First-principles data

| Formula | Theory | Unit cell volume (Z = 2) [Å³] |
|---|---|---|
| wurtzite AlAs | PBEsol | 91.84 |